Calculations on trigonal HfSn3S3Se5 (P3m1) with rVV10 yield a volume per atom of 25.5 Å3/atom.
Calculations on orthorhombic MnFe3B4 (Pmm2) with r²SCAN yield a real dielectric function ε1(633 nm) of 1.4 and an ε″(633 nm) of 20.
With r²SCAN+rVV10 shifted to the HSE06 gap, we obtain for KNaI2 (R-3m) a zero-frequency electronic refractive index of 1.79, an ion-clamped dielectric constant of 3.19, a real refractive index (589 nm) of 1.83, an optical birefringence (λ → ∞) of 0.003, a birefringence at 589 nm of 0.004 and an Abbe number (νd) of 26.
Calculations on tetragonal Rb2Hg2SnI4 (I4/mmm) with PBEsol yield a formation energy from the elements of -0.94 eV/atom.
With HSE06, we obtain for BiGaO3 (I4/m) a theoretical smallest direct band-gap energy Eg,dir of 3.36 eV.
With r²SCAN+rVV10, we obtain for the InSe(0001) [P63/mmc]/BaSnO3(100) interface an ideal work of separation of 0.359 J/m², a shortest interfacial contact distance of 3.07 Å and an interface dipole (ID) of -0.371 eV.
Calculations on In(Cd) in orthorhombic Cd2ZnTe2Se (Cmc21) with DD-RSH-CAM (remark: further charges may be stable) yield an E(0/+) - E_VBM of 2.15 eV, an E_CBM - E(0/+) of 0.05 eV, an E(−/0) - E_VBM of 2.18 eV and an E_CBM - E(−/0) of 0.02 eV.
With r²SCAN+rVV10, we obtain for the CoGa(110)/KNdTe2(0001) interface a shortest interfacial contact distance of 3.22 Å and an interface dipole (ID) of 2.57 eV.
With r²SCAN+rVV10, we obtain for P42/nmc ZrO2(100), distorted by relaxation, on Fm-3m TiC(100) (remark: an idealized interface; this method failed its lab check) a clamped-ion inverse interface capacitance of 2.6 m²/F and an added EOT (electronic response only) of 0.9 Å.
Calculations on tetragonal BaRuRhP2 (I-4m2) with r²SCAN yield a CIELAB lightness of 71, an a* of 1, a b* value of 5 and a chroma (C*ab) of 5.
Calculations on Al0.125Ga0.875As/AlAs, pseudomorphic on GaAs(001) with HSE06 + spin-orbit coupling yield a hole barrier from the first layer into the second layer of 0.514 eV, a theoretical bandgap of the first layer of 1.44 eV and a theoretical bandgap of the second layer of 1.97 eV.
With r²SCAN+rVV10, we obtain for NpHfS4 (C2/m) a mh* (DOS) of 9.7 m₀, an effective density of states in the valence band at 300 K of 7.5e+20 per cm³ and a separation of the two highest valence bands in the VBM spin channel of 0.01 eV.
With r²SCAN, we obtain for tetragonal U2Ru2Sn (P4/mbm) a product of resistivity and electron mean free path along the least favourable axis of 25.0 ×10⁻¹⁶ Ω m² and a degree of spin polarization of the current of -44 %.
With r²SCAN+rVV10, we obtain for LiBeBO3 (P-1) a conduction-band density of states effective mass of 0.67 m₀, a m*_DOS,h of 12.14 m₀, a smallest vertical gap to the next band up among states near the conduction band edge of 0.57 eV, a smallest principal value of the conduction-band effective mass tensor of 0.43 m₀, an electron effective mass in the heaviest direction of 0.97 m₀ and an energy separation between the CBM and the opposite-spin conduction band edge of 0.00 eV.
Calculations on monoclinic Sr2MgAg2 (C2/c) with r²SCAN yield an occupation n_4d per Ag atom of 9.9 and an occupied Ag 4d band center relative to the Fermi level of -5.05 eV.
With r²SCAN, we obtain for monoclinic Cu2ZrTeSe2 (C2/m) an electron effective mass of 0.51 m₀.
Calculations on the 121Sb Mössbauer spectrum of orthorhombic AuSnSb2 (Cmmm) with r²SCAN+rVV10 yield a Sb isomer shift δ (vs. InSb) of -1.70 mm/s, a signed quadrupole coupling constant (QCC) of Sb of -3.43 mm/s, a Sb-site Vzz of 7.82 ×10²¹ V/m² and a (Vxx − Vyy)/Vzz at the Sb site of 0.42.
With r²SCAN, we obtain for a (021) slab of orthorhombic Zr3TlO (Cmcm) a workfunction of 4.02 eV.
Calculations on trigonal InAlIrO6 (P-31c) with HSE06 yield an ion-clamped dielectric constant of 6.77, an index of refraction (n) of 2.60, a birefringence of 0.256, a normal-incidence reflectance below the band gap of 0.198 and an electronic polarisability of 15.4 Å³ per formula unit.
Calculations on cubic ScNi4Pt (F-43m) with r²SCAN yield a plasma frequency of 3.43 eV, an rms Fermi velocity ⟨v_F²⟩^(1/2) of 2.34 ×10⁵ m/s, a resistivity–mean free path product (ρλ) of 11.4 ×10⁻¹⁶ Ω m² and a degree of spin polarization of the current of -4 %.
Calculations on orthorhombic CoGa3 (Cmcm) with r²SCAN yield a N_3d(EF) of Co in states/(eV·Co atom) of 0.30, a N_4s(EF) of Ga in states/(eV·Ga atom) of 0.043 and a N_4p(EF) of Ga in states/(eV·Ga atom) of 0.11.
Calculations on Rb4La3BiS8 (R-3m) with HSE06 yield a theoretical band gap with SOC of 2.88 eV.
Calculations on monoclinic Rb2NpO2F4 (C2/m) with HSE06 yield a theoretical band-gap energy of 4.21 eV.
With r²SCAN+U, we obtain for rhombohedral Mn3TeO6 (R-3) (at T = 300 K) a 50% thermal conductivity accumulation frequency of 62 cm^-1 and a 90% thermal conductivity accumulation frequency of 139 cm^-1.
Calculations on P42/mnm MoO2(001) on R3m Sb2TeSe2(0001) with r²SCAN+rVV10 yield a shortest interfacial contact distance of 2.86 Å.
Calculations on orthorhombic ScAl3C3 (Pnma) with r²SCAN's bands and phonons, by Fröhlich's formula yield a larger of the electron and hole Fröhlich coupling constants, using r2SCAN phonons of 0.8.
With r²SCAN shifted to the HSE06 gap, we obtain for triclinic Cs2(O2)F6 (P1) a principal refractive index at 589 nm (3° from a) of 1.47, a principal refractive index at 589 nm (axis inclined 17° to c) of 2.05 and a n (λ = 589 nm, E at 43° to b) of 2.34.
With r²SCAN, intrinsic part, bands filled at 300 K, we obtain for 1T-RhTe2 a r²SCAN intrinsic SHC for a spin current polarized along its flow direction of 42 ħ/e S/cm and a spin Hall conductivity (r2SCAN) of 40 ħ/e S/cm.
With r²SCAN+rVV10, we obtain for orthorhombic Pd4PtIn2Al (Pbam) a modulus of rigidity (G) of 48 GPa and an elastic modulus (E) of 131 GPa.
With r²SCAN+rVV10 with HSE06 band edges, we obtain for Fm-3m CaSe(100) on R-3m CuCrO2(1-102) a hole barrier from the film into the substrate of 0.287 eV and an electron barrier from the substrate into the film of -0.127 eV.
Calculations on Rh2TiAl (Fm-3m) with r²SCAN yield a distance between the nearest rhodium and aluminum atoms of 2.63 Å and a distance between the nearest rhodium and titanium atoms of 2.63 Å.
With PBEsol, we obtain for monoclinic Ni2AuZn (C2/m) a volume per atom of 12.6 Å3/atom.